DFT results

At the r²SCAN+U level, Li2NiAlO4 (space group P2/m) shows a D_calc of 4.14 g/cm^3.